DD-RSH-CAM run on monoclinic MgCd2BeTe4 (space group Pm, No. 6) finished: calculated direct gap Eg,dir = 2.576 eV
rev-vdW-DF2 run on monoclinic Sn2GeZnO4 (space group Pm, No. 6) finished: calculated direct gap Eg,dir = 1.121 eV
DFT (r2SCAN) run on Cu2CdGeTe4 (space group I-42m), +2.4% biaxial strain in the (001) plane (remark: doubtful: the gap is so narrow that the bands may be crossed or inverted) finished: calculated direct gap Eg,dir = 0.044 eV
hybrid DFT (HSE06) run on orthorhombic RbTe (space group Pbam, No. 55) finished: calculated direct gap Eg,dir = 1.724 eV
rev-vdW-DF2 run on hexagonal SnC (tin carbide) (space group P63/mmc, No. 194) (remark: doubtful: the gap is so narrow that the bands may be crossed or inverted) finished: calculated direct gap Eg,dir = 0.157 eV
hybrid DFT (HSE06) run on BaAg2GeS4 (space group I222), (001) surface, 15.9 Å film finished: calculated direct gap Eg,dir = 2.096 eV
B3PW91 run on LiNbO2 (space group P63/mmc), +3% uniaxial strain along [1-100] finished: calculated direct gap Eg,dir = 2.549 eV
HSE06+D3 run on hexagonal Xe (xenon) (space group P63/mmc, No. 194), under biaxial strain of -2.4% in the (0001) plane finished: calculated direct gap Eg,dir = 7.360 eV, strain energy = 1.263 meV atom⁻¹, average in-plane stress (tensile positive) = -0.109 GPa [measured: unstrained Xe (fcc, Fm-3m): band gap 9.3 eV]
hybrid DFT (HSE06) run on monoclinic LaSeO3F (space group P21/m, No. 11), (001) slab, film thickness 6.7 Å finished: calculated direct gap Eg,dir = 6.090 eV
HISS run on trigonal MgPb3S4 (space group P3m1, No. 156) finished: calculated direct gap Eg,dir = 2.285 eV, orientationally averaged effective hole mass (harmonic average) = 0.795 m0
DFT (PBEsol) run on rhombohedral CdZn3S3Se (space group R3m, No. 160) finished: calculated direct gap Eg,dir = 1.198 eV
DFT (LDA) run on Rb2MgCdF6 (space group Fm-3m), +2.25% biaxial strain in the (001) plane, other dimensions held finished: calculated direct gap Eg,dir = 4.722 eV
GW (G0W0 from HSE06) run on trigonal Ga2Al4As5P (space group P3m1, No. 156) finished: calculated direct gap Eg,dir = 2.296 eV
GW (G0W0 from PBE) run on rhombohedral NaNCO (space group R3m, No. 160), +2.4% biaxial strain in (0001), no Poisson relaxation finished: calculated direct gap Eg,dir = 7.803 eV
hybrid DFT (HSE06) run on tetragonal Pb3Hg2S3Te2 (space group I-4m2, No. 119) finished: calculated direct gap Eg,dir = 1.491 eV
hybrid DFT (HSE06) run on orthorhombic Sc5Ga3N8 (space group Immm, No. 71) finished: calculated direct gap Eg,dir = 1.785 eV